Computed values

Crystal & Space group & Functional & Result \\
\hline
RbAg$_2$ZnF$_5$ & Immm, no. 71 & r²SCAN & hole effective mass along b 1.8 mₑ; effective mass of holes in the a direction 11 mₑ; hole effective mass along the c axis 15 mₑ \\
Mg$_3$Mn$_5$O$_4$(BO$_3$)$_4$ & P1, no. 1 & r2SCAN+U & effective mass of holes in the a direction 2.5 mₑ; hole effective mass along b 11 mₑ \\